Crystal	Symmetry	Functional	Result
MgTiO3	No. 2	DFT-PBEsol	cell volume 142.3 Å³; number of atoms in the cell 10
EuFeC4	Pbam	PBE+U	cell volume 254.6 Å³; number of formula units Z 4